triclinic LiC2HO2 (P-1), -1.5% axial strain in the [100] direction by r²SCAN -> maximum first-shell Li–neighbour separation r_max 1.972 Å, average transverse strain 0.370 %